crystal, symmetry, method, cell volume (Z = 1) [Å³], volume per atom [Å³]
AuPdNi2, "Pmm2, no. 25", EAM (force field), 55.00, 13.75